Computed values

C2SO4F4 (P21/c), (111) surface / r2SCAN+rVV10 / surface formation energy 0.12 J m-2
Ag₅Al₂ (P1̄, triclinic) / r2SCAN / mean ε2 over 800–2500 nm (interband only, no Drude term) 27
MgCd₇Te₁₆ (P4̄, tetragonal) / perturbation theory (r2SCAN) / AMSET input high-frequency relative permittivity 9.7
Fm-3m Ir2P(100) on Fm-3m Al(100) / r2SCAN+rVV10 / separation work 6.51 J m-2 / minimum distance across the interface d_min 2.49 Å / contact potential difference V_CPD 0.800 eV
Cu₃Ag (P4/nmm, tetragonal) / r2SCAN / % change in a per 1% change in cell volume 0.26 / percentage change in lattice constant c for a volume change of 1% 0.49
YWN3 (Ama2), holes / r2SCAN+SOC / maximum S²σ/τ at 300 K 31 ×10¹⁰ W/(m K² s) / maximum S²σ/τ at 600 K 47 ×10¹⁰ W/(m K² s) / maximum S²σ/τ at 900 K 51 ×10¹⁰ W/(m K² s)
stannite Cu₂CdSnSe₄, missing Se atom (V_{Se}), in the growth limit that most favours this defect / r2SCAN with HSE06 band edges (remark: further charges may be stable) / formation energy (E_F = E_g/2) 1.23 eV
LaAuO3 (P21/m), (100) surface, 7.6 Å film / HSEsol / calculated E_gap 3.28 eV
FeCo₂Ga (Fm3̄m, cubic), biaxially strained by +2.4% in the (001) plane / HSE06 / lowest optical phonon frequency at Γ (imaginary shown as negative) 182.6 cm⁻¹
Eu₃Bi₂S₄F₄ (I4/mmm, tetragonal) / r2SCAN+rVV10 / number of 6p electrons per bismuth atom in filled states 2.0 / centre of gravity of the occupied Bi 6p states with respect to the Fermi energy -4.57 eV / number of 3p electrons per sulfur atom in filled states 4.6 / centre of gravity of the occupied S 3p states with respect to the Fermi energy -3.68 eV / number of 2p electrons per fluorine atom in filled states 5.5 / centre of gravity of the occupied F 2p states with respect to the Fermi energy -6.80 eV
MoP2O7 (C2), (100) surface / r2SCAN+U / surface formation energy 0.93 J m-2
In₄SnSe₄ (Pa3̄, cubic) / r2SCAN+rVV10 / K_0 30 GPa
KMg4Bi3 (P4/mmm) / PBEsol / K_0 23 GPa
Be₃Zn₅S₇Se (P3m1, trigonal) / PBEsol (remark: without LO-TO splitting) / ω_max(Γ) 623 cm⁻¹
C₃H₆LiO₇P (P1̄, triclinic) / r2SCAN+rVV10 / average Bader volume of Li 3.1 Å³ / average Bader volume of H 2.9 Å³ / average Bader volume of C 8.2 Å³ / average Bader volume of P 2.9 Å³ / average Bader volume of O 16.7 Å³
Ba6RhSe2Br3 (C2/m) / r2SCAN+rVV10 / local magnetic moment on Rh -0.08 μB